DFT results

orthorhombic SmCuTeS (Pbca) was studied in r2SCAN shifted to the HSE06 gap (remark: 4f levels left out), where its calculated onset above band gap equals 0.24 eV, its onset of direct absorption at 10 per μm equals 2.40 eV, its direct absorption at 589 nm equals 5.0 per μm and its efficiency of an ideal solar cell 0.5 μm thick by direct absorption equals 18.7 %.

Within r2SCAN+rVV10, double perovskite Cs2NaBiCl6 is found to have a field gradient Vzz (Cs) of 0.00 ×10²¹ V/m², a field gradient Vzz (Na) of 0.00 ×10²¹ V/m², a field gradient Vzz (Bi) of 0.00 ×10²¹ V/m², a field gradient Vzz (Cl) of 8.72 ×10²¹ V/m², a field gradient's asymmetry (Cl) of 0.00 and a quadrupole coupling size (Cl) of 17.2 MHz.

Within HSE06 with spin–orbit coupling, CaAg2GeSe4 (I222) is found to have a undoped Seebeck coefficient (300 K) of -193 μV/K, a undoped Seebeck coefficient (600 K) of -71 μV/K and a undoped Seebeck coefficient (900 K) of -30 μV/K.

orthorhombic NaGaBiSb3 (Pnma) (temperature: 300) was studied in Boltzmann equation in PET-MAD, on a structure that the potential relaxed and DFT didn't, where its share of the lattice thermal conductivity that is tunnelling between modes at 300 K by the Boltzmann equation in a learned potential equals 8.29 %, its share of the heat-carrying phonons' scattering that is by four-phonon collisions at 300 K by the Boltzmann equation in a learned potential equals 12.3 %, its free path beyond which half of the heat is carried at 300 K by the Boltzmann equation in a learned potential equals 10.9 nm, its lattice thermal conductivity along a at 300 K by the Boltzmann equation in a learned potential equals 0.48 W/(m K), its lattice thermal conductivity along b at 300 K by the Boltzmann equation in a learned potential equals 1.76 W/(m K) and its lattice thermal conductivity along c at 300 K by the Boltzmann equation in a learned potential equals 0.48 W/(m K).